Calculated properties

intermetallic Hf2ZnGa3 in R-3m, rhombohedral; vdW-DF2; conventional cell volume (hexagonal axes) 325.0 Å³; number of atoms in the cell 18; volume per atom 18.06 Å³
intermetallic La2Co5PtAl4 in Cmmm, orthorhombic; r2SCAN (remark: doubtful); conventional cell volume 386.3 Å³; number of formula units Z 2
TlBi in Pm-3m; r2SCAN+rVV10; conventional cell volume 60.34 Å³; number of atoms in the cell 2; volume per atom 30.17 Å³
intermetallic MgHfPt2Bi2 in I-42d, tetragonal; r2SCAN; conventional cell volume 544.8 Å³; number of atoms in the cell 24
potassium magnesium zinc fluoride K2MgZnF6 in Fm-3m, cubic; LDA; conventional cell volume 489.7 Å³; number of formula units Z 4
intermetallic Ta3W4Ag in Pm, monoclinic; EAM (force field); conventional cell volume 135.9 Å³; number of formula units Z 1; volume per atom 16.98 Å³
K1 Li1 O7 S2 in C2, monoclinic; r2SCAN; conventional cell volume 321.2 Å³; number of atoms in the cell 22; volume per atom 14.60 Å³
chromium nickel phosphide CrNiP in Pnma, orthorhombic; PET-OMat-S (machine-learned potential) (remark: not the ground state); conventional cell volume (12 atoms) 138.3 Å³; volume per atom 11.53 Å³
As1 Na2 O4 Y1 in P2/m, monoclinic; WC; conventional cell volume (8 atoms) 104.4 Å³; volume per atom 13.05 Å³
nickel copper boride Ni12CuB5 in Immm, orthorhombic; r2SCAN; conventional cell volume 325.8 Å³; number of formula units Z 2
β-brass (CuZn) in Pm-3m; PET-OMat-S (machine-learned potential); conventional cell volume (Z = 1) 25.92 Å³
magnesium zirconium nitride MgZrN2 in P3m1, trigonal; r2SCAN; conventional cell volume (Z = 1) 50.80 Å³; volume per atom 12.70 Å³
HfNbMo6 in Amm2; r2SCAN; conventional cell volume (16 atoms) 262.4 Å³
Bi1 C1 La3 in Pm-3m, cubic; HSE06; conventional cell volume (5 atoms) 142.0 Å³
intermetallic Ni2HfGa in Fm-3m, cubic; revPBE+D3; conventional cell volume (16 atoms) 216.2 Å³
Pb3 S1 Se2 in C2/m, monoclinic; PET-OMat-S (machine-learned potential); conventional cell volume (Z = 2) 348.1 Å³
intermetallic YPd5Al2 in I4/mmm, tetragonal; r2SCAN; conventional cell volume (Z = 2) 251.4 Å³
intermetallic HfIn2Tl in I-4m2, tetragonal; PBEsol; conventional cell volume (Z = 2) 177.0 Å³
Ti3Si2 in P4/mbm; LDA; conventional cell volume (Z = 2) 144.7 Å³
silver palladium chromium sulfide Ag2PdCr2S6 in C2/m, monoclinic; r2SCAN; conventional cell volume 449.7 Å³; number of formula units Z 2
titanium niobium sulfide TiNb3S6 in P6322, hexagonal; r2SCAN+rVV10; conventional cell volume 359.4 Å³; number of atoms in the cell 20
yttrium gallium scandium nitride Y4GaScN6 in C2/m, monoclinic; PBEsol; conventional cell volume 315.2 Å³; number of formula units Z 2; volume per atom 13.13 Å³
Ag1 Ga1 O5 S1 in C2/c, monoclinic; r2SCAN; conventional cell volume (Z = 4) 373.1 Å³
Ge18SnSi in Cm; LDA; conventional cell volume 907.9 Å³; number of formula units Z 2